{"formula": "Ti4NiBi2", "sg": "I4/mcm", "xc": "DFT (r2SCAN)", "unit-cell volume (Z = 4) [Å³]": 543.8, "volume per atom [Å³]": 19.42}
{"formula": "tetragonal Hf2PdCu3", "sg": "P4mm", "xc": "DFT (r2SCAN)", "unit-cell volume (Z = 1) [Å³]": 92.44}
{"formula": "InSb3Te6", "sg": "Cm", "xc": "r2SCAN+D3(BJ)", "unit-cell volume [Å³]": 647.4, "number of formula units Z": 2, "volume per atom [Å³]": 32.37}
{"formula": "AcIrI", "sg": "P4/nmm", "xc": "rev-vdW-DF2", "unit-cell volume [Å³]": 187.3, "number of formula units Z": 2, "volume per atom [Å³]": 31.21}
{"formula": "monoclinic aluminium chloride", "sg": "C2/m", "xc": "optB88-vdW", "unit-cell volume [Å³]": 356.6, "number of formula units Z": 4, "volume per atom [Å³]": 22.29}
{"formula": "Ta2BeB3", "sg": "Fmmm", "xc": "DFT (r2SCAN)", "unit-cell volume (48 atoms) [Å³]": 453.6}
{"formula": "monoclinic LiSr2ReN4", "sg": "P2_1/m", "xc": "DFT (r2SCAN)", "unit-cell volume [Å³]": 238.2, "number of atoms in the cell": 16}
{"formula": "cubic LaAcAl2O6", "sg": "Fm-3m", "xc": "DFT (r2SCAN)", "unit-cell volume [Å³]": 448.0, "number of formula units Z": 4, "volume per atom [Å³]": 11.20}
{"formula": "monoclinic Ag3PtAlGa", "sg": "Pm", "xc": "DFT (r2SCAN)", "unit-cell volume [Å³]": 194.3, "number of formula units Z": 2}
{"formula": "cubic Gd3CBr3", "sg": "I4_132", "xc": "r2SCAN+rVV10", "unit-cell volume [Å³]": 1345, "number of atoms in the cell": 56}
{"formula": "CaAuSb", "sg": "P63/mmc", "xc": "PET-OMAD-S (machine-learned potential)", "unit-cell volume (6 atoms) [Å³]": 148.2, "volume per atom [Å³]": 24.70}
{"formula": "InGa2Se3", "sg": "C2/m", "xc": "r2SCAN+rVV10", "unit-cell volume (24 atoms) [Å³]": 629.5, "volume per atom [Å³]": 26.23}
{"formula": "triclinic AgBi2NbTe2O10", "sg": "P-1", "xc": "hybrid DFT (HSE06)", "unit-cell volume [Å³]": 246.9, "number of formula units Z": 1}
{"formula": "orthorhombic WMoC2", "sg": "Pmm2", "xc": "DFT-PBE", "unit-cell volume [Å³]": 41.77, "number of formula units Z": 1}
{"formula": "cubic lanthanum oxyfluoride", "sg": "F-43m", "xc": "DFT-PBE", "unit-cell volume [Å³]": 191.5, "number of formula units Z": 4, "volume per atom [Å³]": 15.96}
{"formula": "tetragonal CdSiSb2", "sg": "I-42d", "xc": "hybrid DFT (HSE06)", "unit-cell volume (16 atoms) [Å³]": 483.8}
{"formula": "tetragonal Rb2MgH2F2", "sg": "I4/mmm", "xc": "DFT (r2SCAN)", "unit-cell volume [Å³]": 230.4, "number of atoms in the cell": 14}
{"formula": "SO3", "sg": "P21/c", "xc": "SevenNet-l3i5+D3(BJ) (machine-learned potential)", "unit-cell volume (16 atoms) [Å³]": 218.4}
{"formula": "Hf2WNi", "sg": "P4/mmm", "xc": "HSEsol", "unit-cell volume (Z = 1) [Å³]": 67.27}
{"formula": "ZrSn2Te6", "sg": "P-31m", "xc": "BEEF-vdW", "remark": "doubtful: it relaxed to a cell whose proportions differ from the given one's by over 8%", "unit-cell volume [Å³]": 307.9, "number of atoms in the cell": 9, "volume per atom [Å³]": 34.21}
{"formula": "tetragonal LiCa2NSe", "sg": "P4/mmm", "xc": "DFT-PBEsol", "unit-cell volume [Å³]": 90.06, "number of formula units Z": 1, "volume per atom [Å³]": 18.01}
{"formula": "Co2Ni6Si3Ge", "sg": "P3m1", "xc": "rSCAN", "unit-cell volume [Å³]": 129.4, "number of formula units Z": 1}
{"formula": "tetragonal WPt8", "sg": "I4/mmm", "xc": "hybrid DFT (HSE06)", "unit-cell volume (Z = 2) [Å³]": 272.2}
{"formula": "orthorhombic Ca2MnO3", "sg": "Fddd", "xc": "DFT (r2SCAN)", "unit-cell volume (96 atoms) [Å³]": 1222}
{"formula": "cubic Cs2SbBr6", "sg": "Fm-3m", "xc": "vdW-DF-cx", "unit-cell volume [Å³]": 1253, "number of formula units Z": 4}
{"formula": "ζ′-Au5Sn", "xc": "DFT-PBEsol", "unit-cell volume (hexagonal axes) [Å³]": 321.5, "number of formula units Z": 3}
{"formula": "zinc blende manganese(II) sulfide", "xc": "r2SCAN+rVV10", "unit-cell volume [Å³]": 167.8, "number of atoms in the cell": 8}
{"formula": "tetragonal Ge2Si3Se5", "sg": "P-4m2", "xc": "r2SCAN+rVV10", "unit-cell volume (80 atoms) [Å³]": 1918, "volume per atom [Å³]": 23.98}
{"formula": "tetragonal MnNiP", "sg": "P4/nmm", "xc": "DFT (r2SCAN)", "unit-cell volume (Z = 2) [Å³]": 73.32}
{"formula": "rhombohedral In3WO3F3", "sg": "R3", "xc": "DFT (LDA)", "unit-cell volume (hexagonal axes, Z = 3) [Å³]": 479.3}
{"formula": "Na2CaH2Cl2", "sg": "P4/mmm", "xc": "r2SCAN+rVV10", "unit-cell volume (Z = 1) [Å³]": 162.2}
{"formula": "tetragonal Y4IrAg3", "sg": "P4/mmm", "xc": "DFT-PBEsol", "unit-cell volume (Z = 1) [Å³]": 176.3, "volume per atom [Å³]": 22.04}